Computed values

Mn2ZnC (P63/mmc) | DFT-r2SCAN | absorption cross section per particle volume (C_abs/V) for a small sphere immersed in water, 400 to 700 nm 15 μm²/μm³ | absorption cross section per particle volume (C_abs/V) for a small sphere immersed in water, 700 to 1350 nm 5.5 μm²/μm³
BiAl2S4 (P4/nnc), (100) surface, ending in 2 S over BiAl2, from the bulk band edges | DFT-r2SCAN | surface electron affinity (EA) 3.92 eV
RbNa2BN2 (I4/mmm) | DFT-HSE06 | computed smallest direct gap 3.69 eV | computed band gap with SOC 3.19 eV
Ba2Cd(BO3)2 (Ccce) | r2SCAN0 | computed smallest direct gap 5.75 eV | density ρ 4.68 g/cc | energy above the convex hull of competing phases 93 meV per atom
TlMnP3O9 (Pnma) | DFT-HSE06 | maximum magnitude of the atomic-sphere moment μ(Mn) 4.26 μB
NaSnGaF6 (P312) | DFT-PBEsol | Debye temperature (elastic) 291.8 K
La2Pt6SiSb (Pmmn) | DFT-r2SCAN | mean Bader effective charge QB of La 1.76 e | mean Bader effective charge QB of Pt -0.88 e | mean Bader effective charge QB of Si 1.42 e | mean Bader effective charge QB of Sb 0.31 e
BaLa3Ni2O8 (Amm2) | r2SCAN+U | density ρ 6.95 g/cc